Simulation summary

Formula; Symmetry; Method; Remark; Magnetic moment per formula unit [μB]
Ir-Pt-Ni compound IrPt₄Ni₃; I4/mmm; r2SCAN+rVV10; -; 3.73
iron aluminum nitride (Fe₃Al₇N₁₀); R3m; r²SCAN; the magnetic order is undecided; 0.00
molybdenum iridium boride (Mo₂IrB₂); Pnnm; r²SCAN; -; 0.00
Hf₃O₃N₂; Cmcm; HSE06; -; 0.00
OsBaAsO₆; P312; HSE06; not the ground state; 3.00
Sn(AsO₄)(OH)·H₂O; P1̄; r²SCAN; -; 0.00
Co-Au compound Co₃Au; Pm3̄m; r²SCAN; another spin order may be lower; 5.62
SnPd₈Se₁₅O₄₀; P1; HSE06+D3; -; 0.00
Cr-Ir compound CrIr₅; Cmmm; r2SCAN+SOC; -; 1.14
1T-rhodium ditelluride; -; vdW-DF-cx; -; 0.00
Ruddlesden–Popper Al₂Nd₂SrO₇; -; r²SCAN; 4f moments left out; 0.00
GaLiGe₂N₄; I4̄2m; HSE06; -; 0.00
scandium chromium silicide (Sc₂Cr₃Si₄); P2₁/c; r²SCAN; -; 2.12
Sr2PtAs2; Immm; r²SCAN; -; 0.00
barium strontium zinc phosphide (BaSrZn₄P₄); P4/mmm; PBE0; -; 0.00
sodium holmium sulfide (NaHoS₂); R3̄m; PBEsol+SOC; not the ground state; 3.87
magnesium zinc oxide (MgZnO₂); I4̄2d; r2SCAN+rVV10; -; 0.00
TaSiAs; P4/nmm; r2SCAN+rVV10; -; 0.00
Fe-Pb compound Fe₂Pb; P6₃/mmc; PBEsol; another spin order may be lower; 4.59
double perovskite EuBa₂SbO₆; -; PBE0; in its own antiferromagnetic order; 0.00
potassium cerium neptunium selenide (K₃CeNp₂Se₆); C2/m; r2SCAN+rVV10; -; 9.0
Na4BaTe2; R-3m; r2SCAN+rVV10; -; 0.00
Co2CrGe; Fm-3m; r²SCAN; -; 4.0
Co-Cu compound CoCu₂; P2₁/m; BEEF-vdW; not the ground state; 0.00